DFT results

Within DFT-PBEsol, Ag substituting for Ge in alpha-cristobalite GeO2 (space group P41212) (1 in 8) is found to have a net magnetic moment of the simulation cell (spin only) of 1 μ_B and a maximum site-projected spin moment of 0.175 μ_B.
Within r²SCAN+D3(BJ), a neutral vacancy on the vanadium sublattice (v_V) in ScVO₄ (scandium vanadate) (space group P2/c) (48-atom supercell) is found to have a net magnetic moment of the simulation cell (spin only) of 5 μ_B and a maximum site-projected spin moment of 1.295 μ_B.